Computed values

We ran revTPSS on MoZn3 (space group Pm-3m) and found that its total magnetic moment is 0.00 μB/formula unit.

We ran r²SCAN on trigonal NbKN2 (space group P3_121, No. 152) and found that its total magnetic moment is 0.00 μB/formula unit.

When PdPtZn2Sb2 (space group P-4m2) is calculated with r²SCAN, the total magnetic moment is 0.00 μB/formula unit.

When Mg2Mn2OF6 (space group Fd-3m) is calculated with PBE+U, the total magnetic moment is 0.00 μB/formula unit.